CuAg4Au3Al (Cm); PET-OMat-S (machine-learned potential); B_0: 106 GPa
Nb2VRh (P4/mmm); DFT-PBEsol; density of states N(E) averaged over approximately E_F ± 0.2 eV: 0.886 states/eV per atom; mean carrier speed at the Fermi energy: 2.949 10⁵ m/s
CoNi2Ga3 (P4/mmm); DFT-HSE06; B_0: 180 GPa
BBr3 (P63/m); r²SCAN+rVV10; shortest B–Br bond length: 1.90 angstrom
C6H2O2F4 (P21/c); r²SCAN+rVV10; occupation n_2p per F atom: 5.3; normalized first moment of the occupied F 2p projected density of states about the VBM: -6.48 eV
Cu2SnSb (R3m), on the lattice of Au2SnSb; DFT-r2SCAN; average nearest-neighbour interatomic distance: 2.683 angstrom; mean distance between the copper site and the 7 closest atoms: 2.861 angstrom
PdTiO4 (I41md), N on O's site, site 8b at 0 0.31 0.99, in equilibrium with the phases into which the crystal would decompose; r²SCAN with HSE06 band edges; formation energy with the Fermi level at midgap: 4.01 eV
Sn (Cmcm), +3% biaxial strain in the (001) plane; DFT-HSE06 (remark: doubtful: the k-points may have missed a band edge, or a crossing of bands); computed band-gap energy: 0.25 eV; vs measured: unstrained Sn (α): band gap 0.0 eV (300 K, direct)